Formula  Symmetry  System  Method  Remark  Result
Sc3MgIn4  No. 139  -  DFT-r2SCAN  the magnetic order is undecided  largest atomic moment 0.38 μB; magnetisation 0.06 T; size of the spin polarisation at Fermi level 10 %; lead of parallel spins over the best other order 1 meV per magnetic atom
Sc3Mg2Zr  No. 123  -  DFT-r2SCAN  -  reflectance (450 nm) 54 %; reflectance (550 nm) 53 %; reflectance (633 nm) 58 %; reflectance (650 nm) 59 %
RhPd3Pt4  No. 139  -  r2SCAN with spin–orbit coupling  -  magnetic anisotropy constant 6.38 MJ/m³; magnetic anisotropy energy 2.4 meV per magnetic atom; magnetic anisotropy field 42 T; magnetic hardness parameter 7.47; bound on the energy product 29 kJ/m³; spin magnetisation 0.38 T
Ag3TiBr2F6  C2/m  -  DFT-r2SCAN  -  nearest neighbours (Ti–F) 1.87 Å; nearest neighbours (Ag–F) 2.42 Å; nearest neighbours (Ag–Br) 2.58 Å
SrAlSi  No. 187  -  DFT-r2SCAN  -  energy of formation -0.5 eV per atom
TlV5S8  No. 8  -  r2SCAN and HSE06  signs depend on the cell's orientation  piezoelectric strain coefficient (d11) 1.7 pC/N; piezoelectric strain coefficient (d12) 1.0 pC/N; piezoelectric strain coefficient (d13) -1.9 pC/N; piezoelectric strain coefficient (d15) -0.5 pC/N; piezoelectric strain coefficient (d24) -5.4 pC/N; piezoelectric strain coefficient (d26) 5.9 pC/N
ZnHgSSe  No. 156  (10-10) plane strained biaxially by -3%  DFT-PBEsol  doubtful: the gap is so narrow that the bands may be inverted  hole mass (harmonic mean over directions) 0.107 m_e
LaY3(BO3)4  R32  -  DFT-r2SCAN  -  mean electron mass 31.00 electron masses